Calculated properties

* SrIr2Si2 (I4/mmm), spin polarization neglected: r²SCAN cell volume per atom 17.9 A^3/atom
* CeGa3(BO3)4 (R32): r2SCAN+U cell volume per atom 9.8 A^3/atom
* TaVP2O10 (P4mm), pressurized to 2 GPa: N12 cell volume per atom 11.3 A^3/atom
* Hf5NbZn4 (P4/mmm): r²SCAN cell volume per atom 18.2 A^3/atom
* AgGa2Al5 (Fmmm): HSE cell volume per atom 16.8 A^3/atom
* BaInSiF (P4/nmm): HSE cell volume per atom 24.0 A^3/atom
* NiAgCu6 (P2/m): HSE cell volume per atom 12.5 A^3/atom
* Y3Ni2Rh4 (P-1): r²SCAN cell volume per atom 16.7 A^3/atom